We ran r2SCAN on Ga6 Mg2 Pt1 (C2/m) and found that its volume is 17 Å³ per atom.

We ran optB88-vdW on Si2 W1 Zn1 (I$\bar{4}$m2) and found that its volume is 14 Å³ per atom.

We ran rev-vdW-DF2 on AgC4N3 (Ima2) (-0.8% biaxial strain in the (010) plane) and found that its volume is 15 Å³ per atom.

When MgInF5 (Immm) is calculated with PBEsol, the volume is 14 Å³ per atom.